Task: estimate the r²SCAN result for Li₂MgIr (P-43m).
Answer: color coordinate L* 84, a* (CIELAB colour) 2, colour coordinate b* 4 and CIE 1976 a,b chroma 4

Task: estimate the r²SCAN result for BaSrZnGe (F-43m).
Answer: color coordinate L* 80, a* (CIELAB colour) -2, colour coordinate b* -10 and CIE 1976 a,b chroma 10